Calculated properties

| formula | space group | system | method | remark | result |
|---|---|---|---|---|---|
| tetragonal Ti2Co2Ir2ZnIn | #115 | - | r2SCAN | - | ⟨V_Bader⟩(Ti) 9.2 Å^3; ⟨V_Bader⟩(Co) 13.2 Å^3; ⟨V_Bader⟩(Ir) 21.5 Å^3; ⟨V_Bader⟩(Zn) 11.2 Å^3; ⟨V_Bader⟩(In) 14.6 Å^3 |
| trigonal Ni9BiSb2O3 | #164 | applied [0001]–[1-100] shear of +2.4% | BEEF-vdW | - | calculated electronic band gap 0.00 eV |
| orthorhombic Cu2O(PO4) | #58 | - | r2SCAN | - | formation energy per atom -1.42 eV per atom |
| TlIn3S5 | C2/m | - | r2SCAN | - | bulk modulus B0 38 GPa |
| rhombohedral WTe2 | #160 | hole transport | HSE06+SOC | - | thermoelectric power (TEP) at 300 K with doping of 1e+18 per cubic centimetre 489 μV K⁻¹; thermoelectric power (TEP) at 300 K with doping of 1e+19 per cubic centimetre 290 μV K⁻¹; thermoelectric power (TEP) at 300 K with doping of 1e+20 per cubic centimetre 101 μV K⁻¹; thermoelectric power (TEP) at 300 K with doping of 1e+21 per cubic centimetre 28 μV K⁻¹ |
| Ba3O2Cl2 | C2/m | - | r2SCAN+rVV10 | - | volume 29.9 Å3/atom |
| orthorhombic TiP3N6 | #58 | - | r2SCAN+rVV10 | - | theoretical density 3.44 g/cm^3; energy above the lowest-energy combination of other phases 140 meV atom⁻¹; cohesive energy (E_coh) 5.10 eV per atom |
| orthorhombic NaBa3Y3Si6O20 | #40 | - | r2SCAN | - | hole effective mass along the c axis 8.5 m_0; mh* (∥ a) 32 m_0; m*h,b 40 m_0 |
| monoclinic La2BiRhO6 | #14 | - | r2SCAN | - | me* 0.80 m_0 |
| monoclinic Ba2GaSiP | #11 | - | r2SCAN+rVV10 | - | rigidity modulus 16.6 GPa; elastic modulus (E) 42.9 GPa; Poisson ratio 0.29; theoretical density 4.23 g/cm^3; bulk modulus (K) 32.8 GPa; elastic anisotropy (universal index) 1.5 |
| amorphous Ge28As25Se47 | - | - | r2SCAN with HSE06's shift | a learned potential made the glass | refractive index at 1550 nm 2.976 |
| monoclinic Ga2TeS2 | #9 | T = 300 K | r2SCAN+rVV10 | - | κph 4.3 W/m·K; isotopically pure lattice thermal conductivity 4.4 W/m·K; lattice thermal conductivity at a grain size of 100 nm 2.3 W/m·K; phonon thermal diffusivity Dph 2.9 mm²/s; constant-volume heat capacity 1.50 MJ/(m³ K); heat-capacity-weighted relative anharmonic linewidth (% of phonon frequency) 1.4 |
| monoclinic Sr2Ca3P4 | #14 | - | r2SCAN | - | me* 0.98 m_0 |
| Ag2CaPbBr6 | R3 | on the lattice of Na2CaPbBr6 | HSE06 | - | lowest ω_opt(Γ) (< 0 if imaginary) 16.51 cm-1 |
| AlN | - | (11-20) in-plane biaxial strain of -2.25% | r2SCAN | - | strain energy 13.90 meV atom⁻¹; half-trace of the in-plane stress tensor (compression negative) -9.475 GPa |
| tetragonal CoAgSn4 | #123 | - | PBEsol | - | volume 21.9 Å3/atom |
| monoclinic Cu3PSe3S | #8 | - | ensemble Monte Carlo (on r2SCAN's valleys corrected by HSE06) | - | (v_peak − vd(2E_peak))/v_peak for electrons 3 %; peak electron drift velocity 0.55 10⁷ cm/s; E-field to attain 90% of max. electron velocity 29 kV/cm; electron drift mobility in the field direction from Monte Carlo simulation 360 cm²/(V s); average electron energy at 100 kV/cm 0.148 eV; average electron velocity over the first 50 nm at 100 kV/cm 0.63 10⁷ cm/s |
| melt-quenched amorphous B24Fe61Zr15 | - | - | r2SCAN | a learned potential made the glass | harmonic specific heat at 500 K 0.465 J g⁻¹ K⁻¹; harmonic specific heat at 600 K 0.474 J g⁻¹ K⁻¹ |
| InGa4As2Sb3 | R3m | +1.5% uniaxial strain along [0001], other dimensions held | r2SCAN | - | calculated electronic band gap 0.00 eV |
| tetragonal YBi2O4F | #123 | - | r2SCAN+SOC | - | Seebeck coefficient along a at zero doping and T = 900 K -714 μV K⁻¹; undoped c-axis Seebeck coefficient at 900 K -55 μV K⁻¹ |
| monoclinic Fe(TeO3)F | #14 | - | r2SCAN+U and HSE06 | - | highest polar LO phonon frequency 794 cm-1 |
| trigonal Ca3Cu2Ge2P4 | #164 | - | r2SCAN+rVV10 | - | real part of the dielectric constant at a wavelength of 633 nm 20; absorptive part ε2 of the complex permittivity for 633 nm light 4.4 |
| trigonal AgMgGaF6 | #163 | point defect Si(Ga), under the most favorable growth conditions for the defect | r2SCAN with HSE06 band edges | - | ΔEf(q = 0) with the Fermi energy at the VBM 3.74 eV; ΔEf(q = -1) with the Fermi energy at the VBM 8.36 eV |
| tetragonal Nb3V2Mn7 | #123 | - | r2SCAN+DMFT at 600 K with a fixed double counting | - | spectral weight on magnetic ions normalised to the total at the poorer edge of the DMFT energy gap, assigned 0 if there is no gap or a broad band sets it 0.00 % |
| orthorhombic WRu3 | #59 | - | HISS+SOC | - | calculated electronic band gap 0.00 eV |
| orthorhombic ZrPd6In5 | #71 | - | r2SCAN | - | electronic DOS at the Fermi energy 0.34 per eV per atom |
| cubic SrLaFe2O6 | #225 | - | MS-PBEl | - | density of electronic states g(E) within roughly 0.4 eV on either side of the Fermi level 0.317 states/eV per atom; spin polarisation near the Fermi level -40.13 %; maximum local spin moment 3.169 Bohr magnetons |
| orthorhombic TiCu5 | #65 | - | PBEsol | - | lowest ω_opt(Γ) (< 0 if imaginary) 144.3 cm-1 |
| P21/m PbTi3O7(001) on P-3m1 HfS2(0001) | - | - | r2SCAN+rVV10 | - | work per unit area to separate the interface into two free surfaces 0.37 J/m^2; shortest nearest-neighbor distance across the interface 3.00 Å; interface dipole (ID) 0.72 eV |
| C14 Laves phase NbFe2 | - | - | r2SCAN+SOC | - | total spin magnetisation (μ₀M_spin) 1.26 T |
| rhombohedral RbKLiAlF6 | #166 | - | r2SCAN | - | 4p-projected electron count per Rb site in the occupied bands 5.9; mean energy of the filled rubidium 4p states measured from the valence band edge -6.43 eV; 3p-projected electron count per K site in the occupied bands 6.0; mean energy of the filled potassium 3p states measured from the valence band edge -9.32 eV; 3p-projected electron count per Al site in the occupied bands 0.5; mean energy of the filled aluminum 3p states measured from the valence band edge -2.76 eV |
| CsLaGe2O6 | C2/c | - | r2SCAN | - | ΔE_hull 45 meV atom⁻¹; cohesive energy (E_coh) 5.30 eV per atom; theoretical density 5.12 g/cm^3 |